Computed values

According to r²SCAN, MgGaAl3 (space group P21/m) has a ΔHf of 0.0 eV atom⁻¹.

At the r²SCAN level, NbTcO4 (space group I4_1md, tetragonal) shows a ΔHf of -2.3 eV atom⁻¹.

According to r²SCAN, Mg2CuInSe4 (space group P1, triclinic) (ordered, space group P1, 50% unlike pairs) has a ΔHf of -1.0 eV atom⁻¹.

According to r²SCAN+rVV10, HoICl2 (space group C2/m) has a ΔHf of -2.3 eV atom⁻¹.

According to LDA, ScTa5 (space group P-62m, hexagonal) (remark: doubtful: it includes the strain energy of another functional's geometry) has a ΔHf of 0.4 eV atom⁻¹.

At the HSE06 level, sodium biselenate (space group I-4, tetragonal) shows a ΔHf of -0.7 eV atom⁻¹. In the lab, NaHSeO4 (phase not stated) shows a formation enthalpy of -821.4 kJ/mol (298 K).

At the r²SCAN level, Li4GeSiO6 (space group Pmn2_1, orthorhombic) shows a ΔHf of -2.4 eV atom⁻¹.

According to r²SCAN, thallous selenate (space group P2_12_12_1, orthorhombic) has a ΔHf of -0.9 eV atom⁻¹. In the lab, Tl2SeO4 (Pnma) shows a formation enthalpy of -635.8 kJ/mol (298.15 K, solubility measurements).

At the r²SCAN level, Nb2W8Mo (space group C2/m, monoclinic) shows a ΔHf of 0.0 eV atom⁻¹.

At the revTPSS level, sinoite (disilicon dinitride oxide) shows a ΔHf of -1.7 eV atom⁻¹. Measurements on Si2ON2 (Cmc21) find a formation enthalpy of -887.5 kJ/mol (sinoite, 298.15 K).

According to r²SCAN, Tl2SrO4 (space group Pnma, orthorhombic) has a ΔHf of -1.5 eV atom⁻¹.

At the r²SCAN+U level, iron orthovanadate-IV shows a ΔHf of -2.0 eV atom⁻¹. Measurements on FeVO4 (P-1) find a formation enthalpy of -277.72 kcal/mol (298 K).

At the MS2 level, Mg6Pt2Ag (space group P-3m1, trigonal) (remark: doubtful: it includes the strain energy of another functional's geometry) shows a ΔHf of -0.4 eV atom⁻¹.

According to PBEsol, Zr3VCN3 (space group P4/mmm, tetragonal) (remark: not the ground state) has a ΔHf of -1.4 eV atom⁻¹.

At the r²SCAN+rVV10 level, LiZrON (space group Cmcm, orthorhombic) shows a ΔHf of -2.4 eV atom⁻¹.

At the r²SCAN level, Li2AlC (space group R3m) (no spin) shows a ΔHf of 0.0 eV atom⁻¹.